Simulation summary

Task: estimate the r²SCAN result for Zn4CdSe5 (P3m1, no. 156).
Answer: elastic tensor component C11 94.8 GPa, elastic tensor component C12 46.1 GPa, elastic tensor component C13 37.4 GPa, elastic tensor component C33 120 GPa, elastic tensor component C44 20.5 GPa and elastic tensor component C14 0.0 GPa

Task: estimate the r²SCAN+U result for BaCoF4 (Cc).
Answer: elastic tensor component C44 17.6 GPa, elastic tensor component C55 40.4 GPa, elastic tensor component C66 27.4 GPa, elastic tensor component C15 0.5 GPa, elastic tensor component C25 -0.8 GPa and elastic tensor component C35 -0.1 GPa